| compound | space group | method | result |
|---|---|---|---|
| orthorhombic AuCeRbS3 | Cmcm | r²SCAN+rVV10 | mean Bader charge (Rb) 0.83 e; mean Bader charge (Ce) 1.93 e; mean Bader charge (Au) 0.00 e; mean Bader charge (S) -0.92 e |
| KPbAcCl6 | P42nm | r²SCAN+rVV10 | mean Bader charge (K) 0.86 e; mean Bader charge (Pb) 1.37 e; mean Bader charge (Ac) 2.28 e; mean Bader charge (Cl) -0.75 e |
| MgAu6Zn6 | P6/mmm | DFT (r2SCAN) | mean Bader charge (Mg) 1.65 e; mean Bader charge (Au) -0.71 e; mean Bader charge (Zn) 0.44 e |
| monoclinic Co3RhSb4 | P2/m | DFT (r2SCAN) | mean Bader charge (Co) -0.12 e; mean Bader charge (Rh) -0.58 e; mean Bader charge (Sb) 0.23 e |
| triclinic C34H22F4 | P-1 | r²SCAN+rVV10 | mean Bader charge (C) 0.04 e; mean Bader charge (H) 0.06 e; mean Bader charge (F) -0.69 e |
| CrSb3(PO4)6 | R3 | r²SCAN+U | mean Bader charge (Cr) 2.04 e; mean Bader charge (Sb) 3.31 e; mean Bader charge (P) 3.91 e; mean Bader charge (O) -1.48 e |
| tetragonal Ga2Pd9Pt | P4/mmm | DFT (r2SCAN) | mean Bader charge (Pd) -0.13 e; mean Bader charge (Pt) -0.24 e; mean Bader charge (Ga) 0.71 e |
| monoclinic AgF4Sc | P21/c | DFT (r2SCAN) | mean Bader charge (Ag) 0.81 e; mean Bader charge (Sc) 2.26 e; mean Bader charge (F) -0.77 e |